Ca2CoO3 (space group P-3m1) was studied in r²SCAN (remark: doubtful: the run may have ended in a false, metastable or unconverged electronic or spin state), where its lowest zone-center optical phonon frequency (negative if imaginary) equals 138.1 cm⁻¹.

magnesium acetylide (space group P4₂/mnm) was studied in rev-vdW-DF2, where its lowest zone-center optical phonon frequency (negative if imaginary) equals -107.0 cm⁻¹.

AuYO₂ (space group R3̄m) was studied in PBEsol, where its lowest zone-center optical phonon frequency (negative if imaginary) equals 95.14 cm⁻¹, its relative permittivity ε_r (electronic contribution, averaged over directions) equals 5.701, its onset energy of strong light absorption (abs. coeff. 10/μm) equals 2.677 eV, its optical reflectivity at a wavelength of 589 nm equals 21.95 %, its optical constant n at 589 nm equals 2.763 and its imaginary refractive index (589 nm) equals 0.000.

Within PBEsol, Zn₃Cd₃S₅Te (space group P3m1) is found to have a lowest zone-center optical phonon frequency (negative if imaginary) of 18.33 cm⁻¹.